{"compound": "Al4AsSb3", "space_group": "Pmm2, orthorhombic", "method": "PET-OMat-S (machine-learned potential)", "unit cell volume [Å³]": 227.4, "number of formula units Z": 1, "volume per atom [Å³]": 28.42}
{"compound": "RbKCd2F6", "space_group": "Fm-3m", "method": "PBE", "unit cell volume [Å³]": 720.8, "number of formula units Z": 4, "volume per atom [Å³]": 18.02}
{"compound": "Cd3Dy", "space_group": "Cmcm, orthorhombic", "method": "r²SCAN", "unit-cell volume (16 atoms) [Å³]": 369.9}
{"compound": "Ta2Te5", "space_group": "I4/mmm", "method": "LDA", "unit-cell volume (Z = 2) [Å³]": 660.6}
{"compound": "Ag6Mg5Ge", "space_group": "Immm, orthorhombic", "method": "r²SCAN", "unit cell volume [Å³]": 428.9, "number of formula units Z": 2}
{"compound": "AlBS3", "space_group": "P63, hexagonal", "method": "r²SCAN", "cell volume (Z = 6) [Å³]": 744.6, "volume per atom [Å³]": 24.82}
{"compound": "CoMn", "space_group": "P4mm, tetragonal", "method": "r²SCAN", "cell volume V [Å³]": 195.8, "number of formula units Z": 8}
{"compound": "rocksalt ZrC", "method": "PBE", "conventional cell volume [Å³]": 104.4, "number of formula units Z": 4, "volume per atom [Å³]": 13.05}
{"compound": "Zr2LaNaO6", "space_group": "Cm, monoclinic", "method": "MACE-MPA-0+D3(BJ) (machine-learned potential)", "volume of the conventional unit cell (Z = 2) [Å³]": 286.4}
{"compound": "Nb2Ti2Cu3O12", "space_group": "C2/m, monoclinic", "method": "r2SCAN+U", "unit cell volume (Z = 2) [Å³]": 413.1}
{"compound": "AlGaIn2As4", "space_group": "Cm, monoclinic", "method": "PBE", "volume of the conventional unit cell [Å³]": 423.1, "number of atoms in the cell": 16}
{"compound": "Cs3Cu5O4", "space_group": "C2/m", "method": "r2SCAN+U", "volume of the conventional unit cell (48 atoms) [Å³]": 1195}